CaVSi2O6 (space group C2/c) by r2SCAN+U => phonon contribution to the entropy (T = 50 K) 5 J/(mol K), phonon contribution to the entropy (T = 100 K) 29 J/(mol K), phonon contribution to the entropy (T = 200 K) 92 J/(mol K), phonon contribution to the entropy (T = 298 K) 151 J/(mol K), phonon contribution to the entropy (T = 600 K) 288 J/(mol K), phonon contribution to the entropy (T = 1000 K) 405 J/(mol K)